First-principles data

Task: estimate the r²SCAN result for Na₂PtH₄ in I4/mmm.
Answer: Na-site V_zz -0.27 ×10²¹ V/m², η of the EFG at Na 0.00, magnitude of e²qQ/h at the Na site 0.675 MHz, position of the highest-frequency peak in the sodium NQR spectrum 0.338 MHz, H-site V_zz 1.18 ×10²¹ V/m² and η of the EFG at H 0.01

Q: What does r²SCAN give for Sr₂Ag₄GaAl₃ in P4̄m2?
A: The Sr-site V_zz is 1.51 ×10²¹ V/m², the η of the EFG at Sr is 0.38, the magnitude of e²qQ/h at the Sr site is 11.1 MHz, the position of the highest-frequency peak in the strontium NQR spectrum is 1.83 MHz, the Ga-site V_zz is -3.05 ×10²¹ V/m² and the η of the EFG at Ga is 0.00.

Task: estimate the r²SCAN result for BaIrAsF in P4/nmm.
Answer: Ba-site V_zz -8.26 ×10²¹ V/m², η of the EFG at Ba 0.00, magnitude of e²qQ/h at the Ba site 47.1 MHz, position of the highest-frequency peak in the barium NQR spectrum 23.6 MHz, As-site V_zz -7.46 ×10²¹ V/m² and η of the EFG at As 0.00

Q: What does r²SCAN give for Ba₄PdGa₃ in Pmm2?
A: The Pd-site V_zz is -5.55 ×10²¹ V/m², the η of the EFG at Pd is 0.10, the magnitude of e²qQ/h at the Pd site is 88.6 MHz and the position of the highest-frequency peak in the palladium NQR spectrum is 26.5 MHz.

Task: estimate the r²SCAN result for TlIn₂IO₈ in Cmmm.
Answer: Tl-site V_zz -50.5 ×10²¹ V/m², η of the EFG at Tl 0.77, In-site V_zz -7.02 ×10²¹ V/m², η of the EFG at In 0.47, magnitude of e²qQ/h at the In site 131 MHz and position of the highest-frequency peak in the indium NQR spectrum 21.4 MHz

Task: estimate the r²SCAN result for PdRh₃Te₆ in R3.
Answer: Pd-site V_zz 0.63 ×10²¹ V/m², η of the EFG at Pd 0.00, magnitude of e²qQ/h at the Pd site 10.0 MHz and position of the highest-frequency peak in the palladium NQR spectrum 3.01 MHz

Task: estimate the r2SCAN+rVV10 result for Rb2LiSrBr5 in Cmc21.
Answer: Li-site V_zz 0.116 ×10²¹ V/m², η of the EFG at Li 0.36, magnitude of e²qQ/h at the Li site 0.112 MHz, position of the highest-frequency peak in the lithium NQR spectrum 0.057 MHz, Sr-site V_zz 2.90 ×10²¹ V/m² and η of the EFG at Sr 0.91

Q: What does r²SCAN give for Hf₃Mo₂Au in P4/mmm?
A: The Mo-site V_zz is 6.28 ×10²¹ V/m², the η of the EFG at Mo is 0.00, the magnitude of e²qQ/h at the Mo site is 3.34 MHz and the position of the highest-frequency peak in the molybdenum NQR spectrum is 1.00 MHz.

Task: estimate the r²SCAN result for CaB₂S₄ in R3̄.
Answer: B-site V_zz 2.53 ×10²¹ V/m², η of the EFG at B 0.22, magnitude of e²qQ/h at the B site 2.48 MHz and position of the highest-frequency peak in the boron NQR spectrum 1.25 MHz

Task: estimate the r²SCAN result for Ti₃MnCu₂Al₃ in P6̄2m.
Answer: Al-site V_zz -1.52 ×10²¹ V/m², η of the EFG at Al 0.66, magnitude of e²qQ/h at the Al site 5.40 MHz and position of the highest-frequency peak in the aluminum NQR spectrum 1.51 MHz

Q: What does r²SCAN give for Ca₂Cu₁₅Ga₂ in R3̄m?
A: The Ca-site V_zz is 0.77 ×10²¹ V/m², the η of the EFG at Ca is 0.00, the magnitude of e²qQ/h at the Ca site is 0.761 MHz, the position of the highest-frequency peak in the calcium NQR spectrum is 0.163 MHz, the Ga-site V_zz is -2.26 ×10²¹ V/m² and the η of the EFG at Ga is 0.00.

Q: What does r²SCAN give for CsUNbO₆ in P2₁/c?
A: The Nb-site V_zz is 5.69 ×10²¹ V/m², the η of the EFG at Nb is 0.41, the magnitude of e²qQ/h at the Nb site is 44.0 MHz and the position of the highest-frequency peak in the niobium NQR spectrum is 7.23 MHz.

Q: What does r²SCAN give for EuAu₃In₃ in Pmmn?
A: The Eu-site V_zz is -3.98 ×10²¹ V/m², the η of the EFG at Eu is 0.60, the magnitude of e²qQ/h at the Eu site is 86.8 MHz and the position of the highest-frequency peak in the europium NQR spectrum is 24.6 MHz.

Q: What does r²SCAN give for Au₁₂Zn₆Ge in R3̄?
A: The Zn-site V_zz is -1.71 ×10²¹ V/m², the η of the EFG at Zn is 0.86, the magnitude of e²qQ/h at the Zn site is 5.05 MHz, the position of the highest-frequency peak in the zinc NQR spectrum is 1.37 MHz, the Ge-site V_zz is -2.91 ×10²¹ V/m² and the η of the EFG at Ge is 0.00.

Q: What does r2SCAN+rVV10 give for Rb2NaGaAs2 in Ibam?
A: The Rb-site V_zz is -3.31 ×10²¹ V/m², the η of the EFG at Rb is 0.09, the magnitude of e²qQ/h at the Rb site is 10.7 MHz, the position of the highest-frequency peak in the rubidium NQR spectrum is 5.34 MHz, the Na-site V_zz is 1.17 ×10²¹ V/m² and the η of the EFG at Na is 0.22.

Task: estimate the r2SCAN+rVV10 result for La₆GeSb₂Se₃ in C2/m.
Answer: Ge-site V_zz -0.98 ×10²¹ V/m², η of the EFG at Ge 0.95, magnitude of e²qQ/h at the Ge site 4.67 MHz, position of the highest-frequency peak in the germanium NQR spectrum 0.718 MHz, Sb-site V_zz 1.91 ×10²¹ V/m² and η of the EFG at Sb 0.45

Task: estimate the r²SCAN result for CoPtAl₂ in P4/mmm.
Answer: Co-site V_zz 1.23 ×10²¹ V/m², magnitude of e²qQ/h at the Co site 12.5 MHz, position of the highest-frequency peak in the cobalt NQR spectrum 2.69 MHz, Al-site V_zz 0.07 ×10²¹ V/m² and η of the EFG at Al 0.01

Q: What does r²SCAN give for RaYbCuS3 in Cmcm?
A: The Ra-site V_zz is 10.4 ×10²¹ V/m², the η of the EFG at Ra is 0.62, the Cu-site V_zz is -1.19 ×10²¹ V/m², the η of the EFG at Cu is 0.70, the magnitude of e²qQ/h at the Cu site is 6.32 MHz and the position of the highest-frequency peak in the copper NQR spectrum is 3.41 MHz.

Task: estimate the r²SCAN result for Sr₂Au in Pnnm.
Answer: Sr-site V_zz 4.97 ×10²¹ V/m², η of the EFG at Sr 0.82, magnitude of e²qQ/h at the Sr site 36.7 MHz and position of the highest-frequency peak in the strontium NQR spectrum 5.76 MHz

Q: What does r²SCAN give for Ba₂CeTcO₆ in Fm3̄m?
A: The Ba-site V_zz is 0.039 ×10²¹ V/m², the η of the EFG at Ba is 0.00, the magnitude of e²qQ/h at the Ba site is 0.224 MHz, the position of the highest-frequency peak in the barium NQR spectrum is 0.112 MHz, the Tc-site V_zz is 0.092 ×10²¹ V/m² and the η of the EFG at Tc is 0.00.

Q: What does r²SCAN give for Sc6Ge2SiSe3 in C2/m?
A: The Ge-site V_zz is -1.63 ×10²¹ V/m², the η of the EFG at Ge is 0.28, the magnitude of e²qQ/h at the Ge site is 7.73 MHz, the position of the highest-frequency peak in the germanium NQR spectrum is 1.28 MHz, the Si-site V_zz is -0.60 ×10²¹ V/m² and the η of the EFG at Si is 0.29.

Q: What does r²SCAN give for La₆CoIrIn₂ in I4/mmm?
A: The Co-site V_zz is -13.5 ×10²¹ V/m², the η of the EFG at Co is 0.00, the magnitude of e²qQ/h at the Co site is 137 MHz, the position of the highest-frequency peak in the cobalt NQR spectrum is 29.4 MHz, the In-site V_zz is 1.00 ×10²¹ V/m² and the η of the EFG at In is 0.00.

Task: estimate the r²SCAN result for YPd in Pnma.
Answer: Y-site V_zz 4.58 ×10²¹ V/m², η of the EFG at Y 0.61, Pd-site V_zz -7.41 ×10²¹ V/m², η of the EFG at Pd 0.30, magnitude of e²qQ/h at the Pd site 118 MHz and position of the highest-frequency peak in the palladium NQR spectrum 34.9 MHz

Q: What does r²SCAN give for V₆Mo₅Rh in Immm?
A: The Rh-site V_zz is 1.17 ×10²¹ V/m² and the η of the EFG at Rh is 0.07.

Q: What does r²SCAN give for Ba2HoCu3O7 in Pmmm?
A: The Ba-site V_zz is 10.7 ×10²¹ V/m², the η of the EFG at Ba is 0.94, the magnitude of e²qQ/h at the Ba site is 61.0 MHz and the position of the highest-frequency peak in the barium NQR spectrum is 34.7 MHz.

Task: estimate the r²SCAN result for CaMg₃ in P6₃/mmc.
Answer: Ca-site V_zz 0.82 ×10²¹ V/m², η of the EFG at Ca 0.00, magnitude of e²qQ/h at the Ca site 0.813 MHz, position of the highest-frequency peak in the calcium NQR spectrum 0.174 MHz, Mg-site V_zz 0.50 ×10²¹ V/m² and η of the EFG at Mg 0.27

Q: What does r2SCAN+rVV10 give for C₁₂H₁₄Cl₂O₄ in C2/c?
A: The Cl-site V_zz is 36.8 ×10²¹ V/m², the η of the EFG at Cl is 0.19, the magnitude of e²qQ/h at the Cl site is 72.7 MHz and the position of the highest-frequency peak in the chlorine NQR spectrum is 36.6 MHz.

Task: estimate the r2SCAN+U+rVV10 result for CsAg₂MnCl₆ in P1̄.
Answer: Cs-site V_zz -6.99 ×10²¹ V/m², η of the EFG at Cs 0.27, magnitude of e²qQ/h at the Cs site 0.579 MHz, position of the highest-frequency peak in the cesium NQR spectrum 0.123 MHz, Ag-site V_zz -2.74 ×10²¹ V/m² and η of the EFG at Ag 0.57

Q: What does r²SCAN give for Rh₃Bi₂As in Cmc2₁?
A: The Bi-site V_zz is 51.9 ×10²¹ V/m², the η of the EFG at Bi is 0.54, the magnitude of e²qQ/h at the Bi site is 530 MHz, the position of the highest-frequency peak in the bismuth NQR spectrum is 86.2 MHz, the As-site V_zz is 5.40 ×10²¹ V/m² and the η of the EFG at As is 0.86.

Task: estimate the r²SCAN result for Sr₄MgTi₃O₁₂ in Im3̄m.
Answer: Sr-site V_zz -0.84 ×10²¹ V/m², η of the EFG at Sr 0.00, magnitude of e²qQ/h at the Sr site 6.21 MHz, position of the highest-frequency peak in the strontium NQR spectrum 1.03 MHz, Mg-site V_zz 0.00 ×10²¹ V/m² and Ti-site V_zz -5.75 ×10²¹ V/m²

Q: What does r2SCAN+rVV10 give for BaSrAu₂As₂ in P3̄m1?
A: The Ba-site V_zz is -2.94 ×10²¹ V/m², the η of the EFG at Ba is 0.00, the magnitude of e²qQ/h at the Ba site is 16.7 MHz, the position of the highest-frequency peak in the barium NQR spectrum is 8.37 MHz, the Sr-site V_zz is -0.27 ×10²¹ V/m² and the η of the EFG at Sr is 0.00.

Q: What does r²SCAN give for Ca₂RhN₂ in C2/m?
A: The Rh-site V_zz is -10.9 ×10²¹ V/m² and the η of the EFG at Rh is 0.53.